Computed values

## rhombohedral AuAg3In in No. 160, (11-20) face, 8.9 Å thin film
PBEsol results
work function: 4.27 eV

## monoclinic CaLa2Ni4Ga2 in No. 12, (001) face, 8.0 Å thin film
r2SCAN results
work function: 2.50 eV

## monoclinic Sr4IrPd in No. 15, (001) face, 12.8 Å thin film
MS-B86bl results
work function: 2.37 eV

## tetragonal Ba2Mn3As2O2 in No. 139, (001) face, top layer As, then 2 Mn
r2SCAN results
work function: 5.39 eV

## rhombohedral Ba7Al10 in No. 166, (10-11) face, top layer Al, then Al, Ba and 2 Al
r2SCAN results
work function: 3.02 eV

## ZrNi2Sn in P63/mmc, (10-10) surface, 11.0 Å film
HISS results
work function: 3.56 eV

## monoclinic Ag7Cu2 in No. 12, (100) face, 17.3 Å thin film
HSE12s results
work function: 4.02 eV

## filled skutterudite ThRu4P12, (211) face, top layer P, then ThRu (out of ThRu2) and P
r2SCAN results
work function: 4.45 eV

## tetragonal YCu2Ge2 in No. 139, (116) face
r2SCAN results
work function: 4.03 eV

## orthorhombic W2RhIr5 in No. 38, (011) face, top layer RhIr, then WIr
r2SCAN results
work function: 5.01 eV

## IrCu2Al7 in P4/mnc, (110) surface
r2SCAN results
work function: 4.09 eV

## cubic Co4GaSe8 in No. 216, (001) face, 15.0 Å thin film
vdW-DF3-opt1 results
work function: 5.29 eV